Simulation summary

Crystal  Space group  System  Theory  Result
ZnSc2Mo3N6  P3m1  wavelength: 633, thickness: 10  r2SCAN+rVV10  smallest eigenvalue of the plasma frequency tensor 2.67 eV; ratio of the two largest principal plasma energies (smaller/larger) 0.90; optical reflectance for 633 nm light 34 %; localized surface plasmon resonance quality factor −ε1/ε2 at 633 nm 0.00; color coordinate L* 66; colour coordinate a* 0.00
ordered Ag4Br0.5Cl0.5  P4/nmm  -  r2SCAN  smallest eigenvalue of the plasma frequency tensor 0.48 eV; ratio of the two largest principal plasma energies (smaller/larger) 1; solar absorptance of a flat surface 28 %; visible light transmission (VLT) at 10 nm film thickness 65 %; localized surface plasmon resonance quality factor −ε1/ε2 at 633 nm 2.39; optical reflectance for 633 nm light 78 %
LiIn3Ta2O6  P63/mcm  -  r2SCAN+rVV10  smallest eigenvalue of the plasma frequency tensor 0.98 eV; ratio of the two largest principal plasma energies (smaller/larger) 1; solar absorptance of a flat surface 34 %; visible light transmission (VLT) at 10 nm film thickness 75 %; localized surface plasmon resonance quality factor −ε1/ε2 at 633 nm 3.77; optical reflectance for 633 nm light 66 %